Computed values

r2SCAN+U predicts that Ca$_3$Co$_2$Ge$_3$O$_{12}$ (Ia-3d, #230) has a volume of the conventional unit cell (160 atoms) of 1861 Å³. SCAN gives Al$_2$GaN$_4$Sc (P3m1, #156) a volume of the conventional unit cell of 92.91 Å³ and a number of atoms in the cell of 8.